EAM (force field) predicts that MgTi3Pt4 in R-3m has a conventional cell volume (hexagonal axes, Z = 3) of 405.0 Å³ and a volume per atom of 16.87 Å³.
DFT (LDA) predicts that LiGe2 in R-3m has a conventional cell volume (hexagonal axes, Z = 3) of 165.6 Å³.
HISS gives MnNiCu2 in I4/mmm a conventional cell volume (8 atoms) of 102.9 Å³.
DFT-PBEsol gives Ba8Ga3 in P-1 a conventional cell volume (22 atoms) of 864.6 Å³.
DFT-PBEsol gives Al2Se3 (aluminum selenide) in I4_1md a conventional cell volume of 544.0 Å³ and a number of formula units Z of 4.
GFN1-xTB (tight binding) predicts that Ge7Si in Cm has a conventional cell volume of 384.8 Å³, a number of atoms in the cell of 16 and a volume per atom of 24.05 Å³.
PET-OMat-S (machine-learned potential) gives HgCdSTe in R3m a conventional cell volume (hexagonal axes) of 376.6 Å³ and a number of formula units Z of 3.
PBE0 gives BaGeF6 (barium hexafluorogermanate) in R-3m a conventional cell volume (hexagonal axes) of 338.6 Å³ and a number of formula units Z of 3.
rev-vdW-DF2 gives 2H-tin disulfide in P-3m1 a conventional cell volume (3 atoms) of 69.30 Å³ and a volume per atom of 23.10 Å³.
r²SCAN+rVV10 gives TlNbSe3 in Cmc2_1 a conventional cell volume (Z = 4) of 532.0 Å³.
r²SCAN+D3(BJ) predicts that C4H9AsO4S in Pc has a conventional cell volume of 417.9 Å³ and a number of atoms in the cell of 38.
DFT-HSE06 predicts that Sn3N4 in I-43d has a conventional cell volume (28 atoms) of 415.5 Å³ and a volume per atom of 14.84 Å³.
DFT-PBE predicts that HfZrNbN3 in Imm2 has a conventional cell volume (Z = 2) of 138.3 Å³.
DFT-r2SCAN predicts that LaYCu2As4 in P4mm has a conventional cell volume of 158.3 Å³, a number of formula units Z of 1 and a volume per atom of 19.79 Å³.
DFT-r2SCAN gives SiC (silicon carbide) in Ama2 a conventional cell volume (Z = 8) of 179.7 Å³.
DFT-PBEsol predicts that Pt6AlIn in I4/mmm has a conventional cell volume of 244.0 Å³ and a number of atoms in the cell of 16.
PET-OMat-S (machine-learned potential) gives TlGeP in P3m1 a conventional cell volume of 162.7 Å³ and a number of formula units Z of 2.
DFT-r2SCAN predicts that MnCu5 in Amm2 (remark: not the ground state) has a conventional cell volume (Z = 2) of 144.8 Å³.
DFT-HSE06 predicts that Cs2HgGeCl6 in Fm-3m has a conventional cell volume (40 atoms) of 1206 Å³ and a volume per atom of 30.16 Å³.
SevenNet-0 (machine-learned potential) gives Al3GaP3As in Cm a conventional cell volume of 344.4 Å³ and a number of formula units Z of 2.
r²SCAN+rVV10 predicts that MnF4 (manganese tetrafluoride) in Fdd2 has a conventional cell volume of 441.2 Å³ and a number of atoms in the cell of 40.
DFT-PBE gives Li8Pd9Pb3 in C2/m a conventional cell volume (Z = 2) of 714.8 Å³.
DFT-PBEsol predicts that CaAs in P-62m has a conventional cell volume (12 atoms) of 307.8 Å³.
DFT-r2SCAN predicts that Sc4B3Bi in C2/m has a conventional cell volume (Z = 8) of 1082 Å³ and a volume per atom of 16.91 Å³.
DFT-r2SCAN gives SrCa3S4 in P4/mmm a conventional cell volume of 195.2 Å³ and a number of atoms in the cell of 8.
r²SCAN+rVV10 gives Hg3W8Se16 in P-3m1 a conventional cell volume of 613.2 Å³ and a number of formula units Z of 1.
DFT-PBEsol predicts that Rb2AuCl in R-3m has a conventional cell volume (hexagonal axes) of 452.7 Å³ and a number of atoms in the cell of 12.
vdW-DF3-opt1 predicts that Ta2Re2S7Te in P3m1 has a conventional cell volume of 228.9 Å³ and a number of atoms in the cell of 12.
DFT-PBEsol predicts that AgZnCdTlS4 in C2 has a conventional cell volume of 372.6 Å³ and a number of atoms in the cell of 16.
HISS predicts that CaAuAl in P-62m has a conventional cell volume of 194.3 Å³ and a number of formula units Z of 3.
PBE+D3(BJ) predicts that Ag2HgSn in F-43m has a conventional cell volume of 332.6 Å³ and a number of atoms in the cell of 16.
DFT-r2SCAN gives ScIrPdAl in F-43m a conventional cell volume of 247.0 Å³ and a number of formula units Z of 4.